With r²SCAN+rVV10, we obtain for Co3PtTe8 [C2/m] a net magnetic moment μ of 0.00 Bohr magnetons per atom.
Calculations on Ti3SiB5 [Cmcm] with DFT (r2SCAN) yield a net magnetic moment μ of 0.00 Bohr magnetons per atom.
Calculations on monoclinic Cu2VO5 [C2/c, monoclinic] with DFT (r2SCAN) yield a net magnetic moment μ of 0.00 Bohr magnetons per atom.
Calculations on orthorhombic Gd4GaSbS9 [Aea2, orthorhombic] with rVV10 (remark: in its own antiferromagnetic order) yield a net magnetic moment μ of 0.00 Bohr magnetons per atom.
Calculations on orthorhombic Ba2SbO5 [Pnma, orthorhombic] with DFT (r2SCAN) yield a net magnetic moment μ of 0.12 Bohr magnetons per atom.
With DFT (r2SCAN), we obtain for trigonal PtCrPaO6 [P-31c, trigonal] a net magnetic moment μ of 0.00 Bohr magnetons per atom.
Calculations on brizziite (NaSbO3) with DFT (r2SCAN) yield a net magnetic moment μ of 0.00 Bohr magnetons per atom.
With vdW-DF3-opt2, we obtain for monoclinic As2TeSe6 [C2/m, monoclinic] a net magnetic moment μ of 0.00 Bohr magnetons per atom.
Calculations on GaPaCl5 [C2/c] with r²SCAN+rVV10 yield a net magnetic moment μ of 0.00 Bohr magnetons per atom.
With HSE12s, we obtain for tetragonal Rh3Ni5 [I-4m2, tetragonal] (remark: doubtful: the cell isn't fully relaxed) a net magnetic moment μ of 1.03 Bohr magnetons per atom.
With DFT (r2SCAN), we obtain for hexagonal Co2TiSi [P63/mmc, hexagonal] a net magnetic moment μ of 0.00 Bohr magnetons per atom. In experiments on Co2TiSi (phase not stated), the saturation moment per atom is 0.49 μB (low temperature compared to Tc, SQUID magnetometry).
Calculations on monoclinic ordered Ba0.3Sr0.6Ca0.1 [P21/m, monoclinic] with DFT (r2SCAN) yield a net magnetic moment μ of 0.02 Bohr magnetons per atom.
With hybrid DFT (HSE06), we obtain for GdPdAl [P-62m] a net magnetic moment μ of 2.45 Bohr magnetons per atom.
With DFT (r2SCAN), we obtain for cubic YPdCu4 [F-43m, cubic] a net magnetic moment μ of 0.00 Bohr magnetons per atom.
With DFT (r2SCAN), we obtain for orthorhombic Ni6SiB [Pmc21, orthorhombic] a net magnetic moment μ of 0.00 Bohr magnetons per atom.
With hybrid DFT (HSE06), we obtain for monoclinic TiGe2O6 [C2/c, monoclinic] a net magnetic moment μ of 0.00 Bohr magnetons per atom.
With DFT (r2SCAN), we obtain for orthorhombic Rb2SiAs2 [Ibam, orthorhombic] a net magnetic moment μ of 0.00 Bohr magnetons per atom.
With DFT (r2SCAN), we obtain for monoclinic Ag2ZnGeTeS3 [Cm, monoclinic] a net magnetic moment μ of 0.00 Bohr magnetons per atom.
With DFT (r2SCAN), we obtain for rhombohedral DyOF [R-3m, rhombohedral] a net magnetic moment μ of 1.67 Bohr magnetons per atom.
Calculations on C15 HfV2 with revPBE yield a net magnetic moment μ of 0.30 Bohr magnetons per atom.
Calculations on trigonal Fe2Pt [P-3m1, trigonal] with WC yield a net magnetic moment μ of 2.00 Bohr magnetons per atom.
With r²SCAN+U, we obtain for monoclinic Ba2CaNpO6 [P21/c, monoclinic] a net magnetic moment μ of 0.00 Bohr magnetons per atom.
With r²SCAN+U+rVV10, we obtain for rhombohedral Mn(CO3)2 [R-3, rhombohedral] a net magnetic moment μ of 0.33 Bohr magnetons per atom.
With r²SCAN+rVV10, we obtain for tetragonal Cs2CaCl4 [I4/mmm, tetragonal] a net magnetic moment μ of 0.00 Bohr magnetons per atom.
Calculations on orthorhombic Gd2WO6 [P212121, orthorhombic] with r²SCAN+U (remark: the magnetic order is undecided) yield a net magnetic moment μ of 0.00 Bohr magnetons per atom.
Calculations on tetragonal La2MgCu2 [P4/mbm, tetragonal] with DFT (r2SCAN) yield a net magnetic moment μ of 0.00 Bohr magnetons per atom.
With DFT (r2SCAN), we obtain for Ba2AlGe [Amm2] a net magnetic moment μ of 0.19 Bohr magnetons per atom.
With DFT (r2SCAN), we obtain for tetragonal TaPd [P4/nmm, tetragonal] a net magnetic moment μ of 0.00 Bohr magnetons per atom.
With DFT (r2SCAN), we obtain for TlNiAlF6 [P312] (+3.6% biaxial strain in the (0001) plane, other dimensions held) a net magnetic moment μ of 0.22 Bohr magnetons per atom.
With DFT (r2SCAN), we obtain for TiCr2Po4 [C2/m] a net magnetic moment μ of 1.14 Bohr magnetons per atom.
Calculations on tetragonal ordered Cd0.75Zn0.25Se [I-42m, tetragonal] with hybrid DFT (HSE06) yield a net magnetic moment μ of 0.00 Bohr magnetons per atom.
Calculations on rhombohedral Ba3MnO4 [R-3c, rhombohedral] with hybrid DFT (HSE06) yield a net magnetic moment μ of 0.38 Bohr magnetons per atom.